First-principles data

crystal  symmetry  theory  cell volume V [Å³]  number of atoms in the cell
zirconia  Pnma  DFT (r2SCAN)  136.8  12